DFT results

compound & space group & theory & remark & result \\
\hline
CaMo2O7 & P2_1 & DFT (r2SCAN) & signs depend on the cell's orientation & SHG coefficient d16 -0.37 pm/V; SHG coefficient d14 0.09 pm/V; SHG coefficient d22 -0.06 pm/V; SHG coefficient d23 0.03 pm/V \\
Hf3O3N2 & Cm & DFT (r2SCAN) & signs depend on the cell's orientation & SHG coefficient d12 5.11 pm/V; SHG coefficient d13 -4.11 pm/V; SHG coefficient d33 -1.37 pm/V; SHG coefficient d11 0.87 pm/V; SHG coefficient d32 0.37 pm/V; SHG coefficient d31 0.26 pm/V \\
Ag2MgGeS4 & Pmn21 & DFT (r2SCAN) & signs depend on the cell's orientation & SHG coefficient d33 15.8 pm/V; SHG coefficient d32 -5.49 pm/V; SHG coefficient d31 1.07 pm/V \\
Se3S2 & Cc & DFT (r2SCAN) & signs depend on the cell's orientation & SHG coefficient d11 34.6 pm/V; SHG coefficient d13 -11.0 pm/V; SHG coefficient d33 -9.97 pm/V; SHG coefficient d31 7.44 pm/V; SHG coefficient d12 5.22 pm/V; SHG coefficient d32 3.10 pm/V \\
Ag2SiTe3 & Cmc2_1 & DFT (r2SCAN) & signs depend on the cell's orientation & SHG coefficient d33 248 pm/V; SHG coefficient d31 -114 pm/V; SHG coefficient d32 -93.3 pm/V \\
LiVO2(TeO3) & P2_12_12_1 & DFT (r2SCAN) & signs depend on the cell's orientation & SHG coefficient d14 2.90 pm/V \\
Zn4V2O9 & P2_1 & DFT (r2SCAN) & signs depend on the cell's orientation & SHG coefficient d14 1.21 pm/V; SHG coefficient d23 0.40 pm/V; SHG coefficient d16 -0.29 pm/V; SHG coefficient d22 0.14 pm/V \\